amorphous Si$_{39.2}$B$_{3.4}$O$_{5.2}$N$_{52.2}$ by r2SCAN+rVV10 (remark: a learned potential made the glass) -> high-frequency dielectric constant 3.95, static permittivity ε$_s$ 7.81
amorphous Al$_{29.6}$La$_{14.6}$O$_{34.6}$N$_{21.2}$ by r2SCAN+rVV10 (remark: a learned potential made the glass) -> high-frequency dielectric constant 4.11, static permittivity ε$_s$ 16.5
amorphous Si$_{26.7}$Ba$_{7.6}$Y$_{3.8}$O$_{51.9}$N$_{9.9}$ by r2SCAN+rVV10 (remark: a learned potential made the glass) -> high-frequency dielectric constant 2.86, static permittivity ε$_s$ 8.54
amorphous Sn42In31Ga27 oxide by r2SCAN+rVV10 (remark: a learned potential made the glass) -> high-frequency dielectric constant 4.19, static permittivity ε$_s$ 13.8
amorphous Al$_{27.7}$Li$_{9.1}$Sr$_{8.6}$O$_{54.6}$ by r2SCAN+rVV10 (remark: a learned potential made the glass) -> high-frequency dielectric constant 2.76, static permittivity ε$_s$ 9.17
amorphous Hf52Ba32Al16 oxide by r2SCAN+rVV10 (remark: a learned potential made the glass) -> high-frequency dielectric constant 3.60, static permittivity ε$_s$ 14.5
amorphous Si$_{19.5}$Al$_{8.3}$La$_{6.5}$B$_{1.8}$O$_{63.9}$ by r2SCAN+rVV10 (remark: a learned potential made the glass) -> high-frequency dielectric constant 2.67, static permittivity ε$_s$ 7.81
amorphous IGO (In:Ga = 66:34) by r2SCAN+rVV10 (remark: a learned potential made the glass) -> high-frequency dielectric constant 4.22, static permittivity ε$_s$ 16.4
amorphous Si$_{23.9}$La$_{14}$O$_{48.4}$N$_{13.7}$ by r2SCAN+rVV10 (remark: a learned potential made the glass) -> high-frequency dielectric constant 3.48, static permittivity ε$_s$ 13.5
amorphous germanium-arsenic-selenium (34 at.% Ge, 15 at.% As and 51 at.% Se) by r2SCAN+rVV10 (remark: a learned potential made the glass) -> high-frequency dielectric constant 9.00, static permittivity ε$_s$ 13.7
amorphous In$_{27.7}$Si$_{10.2}$O$_{62}$ by r2SCAN+rVV10 (remark: a learned potential made the glass) -> high-frequency dielectric constant 3.76, static permittivity ε$_s$ 12.9
amorphous Ta59Nb22Zr10Ga9 oxide by r2SCAN+rVV10 (remark: a learned potential made the glass) -> high-frequency dielectric constant 4.29, static permittivity ε$_s$ 21.0
amorphous Al61Mg17B14Si8 oxide by r2SCAN+rVV10 (remark: a learned potential made the glass) -> high-frequency dielectric constant 2.65, static permittivity ε$_s$ 7.51
amorphous Si$_2$Se$_3$ by r2SCAN+rVV10 (remark: a learned potential made the glass) -> high-frequency dielectric constant 5.10, static permittivity ε$_s$ 6.77
amorphous Al83Lu12Si5 oxide by r2SCAN+rVV10 (remark: a learned potential made the glass) -> high-frequency dielectric constant 2.90, static permittivity ε$_s$ 8.96